First-principles data

formula & symmetry & system & measured & method & result \\
\hline
substitutional Cd impurity (Al or Ga site) at the Al$_{0.5}$Ga$_{0.5}$As/GaAs(001) interface & - & at a coverage of 1.56 × 10¹⁴ atoms cm⁻² & - & r²SCAN & energy relative to the main interface site (in place of Ga, in the interior of GaAs) -0.01 eV; energy relative to the main interface site (in place of Ga, in the eighth atomic layer of GaAs) -0.01 eV; energy relative to the main interface site (in place of Ga, in the fourth atomic layer of GaAs) 0.00 eV; energy relative to the main interface site (in place of Ga, in the second atomic layer of GaAs) 0.00 eV; energy relative to the main interface site (in place of Al, in the first atomic layer of Al0.5Ga0.5As) 0.02 eV; energy relative to the main interface site (in place of Ga, in the first atomic layer of Al0.5Ga0.5As) 0.00 eV \\
Sn$_{4}$ZnCu$_{3}$Ca$_{2}$ & #115 & - & - & r²SCAN & states at the Fermi level 0.32 per eV per atom \\
Pb$_{3}$O$_{4}$ (red lead) & #135 & (100) surface plane, terminated by Pb (out of PbO$_{2}$), with 2 O (out of PbO$_{2}$) and Pb beneath, from the bulk band edges & - & r²SCAN & surface ionization energy 4.9 eV \\
AlFeTeO$_{6}$ & #163 & temperature: 300 K & - & r²SCAN+U & cubic forces at classical thermal displacements percent of harmonic 12; four phonon percent of heat carrying phonons scattering 3; tunnelling percent of conductivity 3 \\
CsPbBiCl6 & P312 & - & - & r²SCAN+rVV10 & theoretical least direct gap 3.93 eV; theoretical band gap with spin-orbit coupling 3.03 eV \\
SnCa$_{2}$S$_{4}$ & #65 & - & SnCa2S4 (orthorhombic, Pnma): density = 2.9256 g/cm³ (calculated from X-ray cell) & r²SCAN+rVV10 & energy above hull 31 meV/atom; cohesive energy 4.50 eV/atom; density 3.12 g/cm³; formation energy with spin-orbit coupling -1.611 eV/atom \\
NpAc$_{2}$Tl$_{3}$S$_{6}$ & #12 & - & - & r²SCAN+rVV10 & electron density of states mass 1.8 m_e; effective density of conduction states at 300 K 6.2e+19 per cm³; distance to the next conduction band of its spin 0.08 eV; hole mass 20 m_e; hole density of states mass 9.4 m_e; effective density of valence states at 300 K 7.2e+20 per cm³ \\
marcasite lithium superoxide & #58 & - & - & r²SCAN & elastic constant (C44) 21.5 GPa; elastic constant (C55) 37.7 GPa; elastic constant (C66) 61.3 GPa \\
Ga$_{2}$O$_{3}$ (gallium oxide) & #148 & - & Ga2O3 (alpha, R-3c): density = 6.44 g/cm³; Ga2O3 (β, C2/m): shear modulus = 88 GPa (298 K, Voigt average of measured single-crystal stiffnesses), Young's modulus = 228 GPa (Voigt average from measured single-crystal stiffnesses), Poisson's ratio = 0.295 (Voigt average from measured single-crystal stiffnesses), bulk modulus = 185 GPa (Voigt average from measured single-crystal stiffnesses) & r²SCAN & shear modulus 93.7 GPa; Young's modulus 242 GPa; Poisson ratio 0.29; density 6.17 g/cm³; hydrostatic bulk modulus 185 GPa; universal anisotropy index 0.64 \\
BeSe (110) (F$\bar{4}$3m) on a ZrSe$_{2}$ (0001) (P$\bar{3}$m1) substrate & - & - & - & r²SCAN+rVV10 & work of separation 0.21 J/m²; shortest distance across 3.42 Å; interface dipole -0.09 eV \\
NbLi$_{7}$O$_{6}$ & #146 & - & - & LDA & hole mass (harmonic mean over directions) 1.159 m_e \\
W$_{2}$Nb$_{5}$ & #139 & - & - & r²SCAN & shear modulus 49.9 GPa; Young's modulus 138 GPa; Poisson ratio 0.39; density 11.4 g/cm³; hydrostatic bulk modulus 207 GPa; universal anisotropy index 0.81 \\
CdK$_{2}$P$_{2}$O$_{7}$ & #15 & p-type carriers & - & r²SCAN + SOC & Seebeck coefficient at 600 K (doping 1e+18 per cm³) 757 μV/K; Seebeck coefficient at 600 K (doping 1e+19 per cm³) 559 μV/K; Seebeck coefficient at 600 K (doping 1e+20 per cm³) 363 μV/K; Seebeck coefficient at 600 K (doping 1e+21 per cm³) 183 μV/K \\
LiKSe & #129 & paired K-on-Li and Li-on-K antisites, charge: 0 & - & r²SCAN & energy to exchange two nearby atoms 1.98 eV \\
Nd$_{3}$S$_{2}$Cl$_{5}$ & #14 & - & - & r²SCAN+rVV10 & volume 25 Å³ per atom \\
(11$\bar{1}$)-oriented Rh$_{2}$Sr$_{2}$Sb surface & #15 & - & - & r²SCAN & work function 2.8 eV \\
SnRb$_{2}$Br$_{5}$Cl & #107 & - & - & r²SCAN+rVV10 & field gradient Vzz (Rb) 0.38 ×10²¹ V/m²; field gradient's asymmetry (Rb) 0.03; quadrupole coupling size (Rb) 1.22 MHz; highest NQR line (Rb) 0.609 MHz; field gradient Vzz (Sn) -0.117 ×10²¹ V/m²; field gradient's asymmetry (Sn) 0.00 \\
C$_{8}$H$_{8}$N$_{4}$O$_{2}$S & #9 & - & - & r²SCAN+rVV10 & bulk over shear modulus 1.64; longitudinal sound speed 3.45 km/s; transverse sound speed 2.00 km/s; mean sound speed 2.22 km/s; Debye temperature 307 K; minimum lattice thermal conductivity 0.89 W/(m K) \\
RuAu$_{2}$O$_{5}$ & #74 & - & - & r²SCAN+rVV10 & volume 14 Å³ per atom \\
Cd32SnSe23S8 & Cm & - & - & HSEsol & formation energy -0.7 eV per atom \\
Na4OBr2 & I4/mmm & - & - & r²SCAN & energy above hull 1 meV/atom; cohesive energy 3.03 eV/atom; density 2.98 g/cm³ \\
CdGeAsSb & #9 & - & - & r²SCAN & lowest optical phonon at the zone centre (negative if imaginary) 40.67 cm⁻¹ \\
Mg$_{3}$BN$_{3}$ (magnesium boron nitride) & #176 & temperature: 600 K & - & r²SCAN & median free path (heat carriers) 18 nm; median speed (heat carriers) 5.5 km/s; median lifetime (heat carriers) 3.6 ps \\
Ga$_{2}$CaGe$_{2}$ & #164 & - & - & r²SCAN & plasma frequency 2.69 eV; rms Fermi velocity 6.44 ×10⁵ m/s; resistivity times mean free path 46.9 ×10⁻¹⁶ Ω m²; lowest plasma frequency 2.05 eV; highest plasma frequency 2.96 eV; resistivity times mean free path along best axis 40.2 ×10⁻¹⁶ Ω m² \\
Al$_{3}$Sc$_{5}$C$_{4}$ & #127 & - & - & r²SCAN & electrons per atom (filled shells, Sc 3d) 1.7; band centre from the Fermi level (filled shells, Sc 3d) -2.58 eV; electrons per atom (filled shells, Al 3p) 2.1; electrons per atom (filled shells, C 2p) 3.6; band centre from the Fermi level (filled shells, C 2p) -2.85 eV \\
Ag$_{3}$NSeO$_{3}$ & #161 & electron transport & - & HSE06 + SOC & highest power factor over relaxation time (300 K) 2.8 ×10¹⁰ W/(m K² s); highest power factor over relaxation time (600 K) 7.6 ×10¹⁰ W/(m K² s); highest power factor over relaxation time (900 K) 14 ×10¹⁰ W/(m K² s) \\
SrRaBr$_{4}$ & #166 & - & - & DSH & theoretical band gap 6.8 eV \\
Al$_{3}$In$_{2}$PdY$_{3}$ & #189 & - & - & r²SCAN & unscreened plasma energy of free electrons 2.88 eV; least unscreened plasma energy over polarisations 2.39 eV; lowest plasmon 13.56 eV; sunlight absorbed by an opaque piece 47 %; daylight through a 10 nm film 22 %; width of hyperbolic range 0.00 eV \\
Cu$_{2}$PSe$_{3}$ & #44 & - & - & r²SCAN & root-mean-square Fermi velocity 4.77 10⁵ m/s; plasma frequency along a 4.80 eV; plasma frequency along b 0.95 eV; plasma frequency along c 0.91 eV \\
ZnMo$_{2}$N & #194 & - & - & PET-OMat-S (machine-learned potential) & formation energy -0.1 eV per atom \\
GeSi3 & P2/m & -1.5% biaxial strain in the (010) plane & - & GFN1-xTB (tight binding) & lowest optical phonon at the zone centre (negative if imaginary) 64.62 cm⁻¹ \\
BiMgTeO6 & P-31c & - & - & r²SCAN & field gradient Vzz (Bi) -5.14 ×10²¹ V/m²; field gradient's asymmetry (Bi) 0.00; quadrupole coupling size (Bi) 52.4 MHz; highest NQR line (Bi) 8.74 MHz; field gradient Vzz (Mg) 0.85 ×10²¹ V/m²; field gradient's asymmetry (Mg) 0.00 \\